Task: estimate the SCAN result for AuNbN2 (R-3m) (remark: doubtful: the gap is so narrow that the bands may be inverted).
Answer: hole mass (harmonic mean over directions) 0.079 m_e

Q: What does vdW-DF3-opt2 give for Zn6S5Te (C2)?
A: The hole mass (harmonic mean over directions) is 0.323 m_e.

Q: What does PBEsol give for AlO₆Pb₂Ta (Fm3̄m, No. 225)?
A: The hole mass (harmonic mean over directions) is 0.430 m_e, the shear modulus (Hill average) is 97.83 GPa, the Young's modulus (Hill average) is 250.2 GPa, the elastic constant C11 is 297.9 GPa, the elastic constant C12 is 133.8 GPa and the elastic constant C44 is 110.1 GPa.

Q: What does PBEsol+SOC give for MgNa₂Se₄Sn (I4̄, No. 82) (lattice parameters set to MgAg₂SnSe₄ values)?
A: The hole mass (harmonic mean over directions) is 0.662 m_e.

Task: estimate the N12 result for Ba₃Se₂Te (P3̄m1, No. 164).
Answer: hole mass (harmonic mean over directions) 0.526 m_e, shear modulus (Hill average) 19.90 GPa, Young's modulus (Hill average) 50.05 GPa, elastic constant C11 59.07 GPa and elastic constant C12 19.08 GPa

Task: estimate the LDA result for NaO₁₂Pb₄Ta₃ (Im3̄m, No. 229) (remark: doubtful).
Answer: hole mass (harmonic mean over directions) 0.588 m_e

Task: estimate the PBEsol result for ordered Mg₀.₄Hg₀.₆S₀.₈Se₀.₂ (I4̄m2, No. 119).
Answer: hole mass (harmonic mean over directions) 0.241 m_e

Q: What does PBEsol give for Cu2Ga2STe3 (C2)?
A: The hole mass (harmonic mean over directions) is 0.180 m_e, the shear modulus (Hill average) is 28.54 GPa, the Young's modulus (Hill average) is 74.32 GPa, the highest zone-centre vibration of the computed cell is 301.9 cm⁻¹, the Poisson's ratio (Hill average) is 0.302 and the longitudinal speed of sound in a polycrystal is 4.168 km/s.

Task: estimate the HLE17 result for CaBiO3 (R-3).
Answer: hole mass (harmonic mean over directions) 1.642 m_e and median energy of the optical transitions 4.543 eV

Q: What does r2SCAN give for LiMgO₃Tl (Imm2, No. 44)?
A: The hole mass (harmonic mean over directions) is 1.849 m_e.

Task: estimate the r2SCAN+D3(BJ)-ATM result for C₄H₂₀Cl₆Ir₂O₆ (P1̄, No. 2) ((001) biaxial strain, ε = -1.6%) (remark: doubtful).
Answer: hole mass (harmonic mean over directions) 7.985 m_e

Q: What does mBJ give for AgPSn (R3m, No. 160)?
A: The hole mass (harmonic mean over directions) is 0.429 m_e.

Task: estimate the MS0 result for O₂PdRb₂ (Immm, No. 71).
Answer: hole mass (harmonic mean over directions) 1.757 m_e

Q: What does MVS give for KAg3HfTe4 (P-43m)?
A: The hole mass (harmonic mean over directions) is 0.592 m_e.

Q: What does r2SCAN give for Bi2InGaC2O2 (P3m1) (on the lattice of Y2InGaC2O2)?
A: The hole mass (harmonic mean over directions) is 0.641 m_e, the shear modulus (Hill average) is 40.61 GPa, the Young's modulus (Hill average) is 113.5 GPa, the elastic constant C11 is 245.5 GPa and the elastic constant C12 is 148.9 GPa.

Q: What does r2SCAN+D3(BJ) give for CaMn₂O₈ (P3̄m1, No. 164) (remark: doubtful)?
A: The hole mass (harmonic mean over directions) is 2.862 m_e.

Q: What does LAK give for GaNb₂O₈Sc (P2, No. 3) (superlattice period 1 + 1) (remark: doubtful)?
A: The hole mass (harmonic mean over directions) is 2.252 m_e.

Task: estimate the r2SCAN+D3(BJ) result for C₁₆H₁₀ZnN₄S₄ (C2, No. 5).
Answer: hole mass (harmonic mean over directions) 4.208 m_e

Q: What does r2SCAN give for ordered CaSi₀.₅Ge₀.₅O₃ (Fm3̄m, No. 225) (remark: doubtful)?
A: The hole mass (harmonic mean over directions) is 0.912 m_e.

Task: estimate the rVV10 result for BiInS₃ (R3m, No. 160) (lattice parameters set to BiInSe₃ values) (remark: doubtful).
Answer: hole mass (harmonic mean over directions) 1.060 m_e

Task: estimate the r2SCAN result for Na₂OPbTe (P4/mmm, No. 123).
Answer: hole mass (harmonic mean over directions) 0.083 m_e and median energy of the optical transitions 2.490 eV

Task: estimate the r2SCAN result for Ca2HgO3 (Immm) (remark: doubtful).
Answer: hole mass (harmonic mean over directions) 1.079 m_e

Task: estimate the PBEsol result for LiAsSe2 (R3m).
Answer: hole mass (harmonic mean over directions) 0.442 m_e, elastic constant C11 98.80 GPa, elastic constant C12 28.71 GPa, elastic constant C13 20.76 GPa and elastic constant C33 94.98 GPa

Task: estimate the r2SCAN result for AsPSiZn (P4̄, No. 81) (superlattice period 2 + 2).
Answer: hole mass (harmonic mean over directions) 0.270 m_e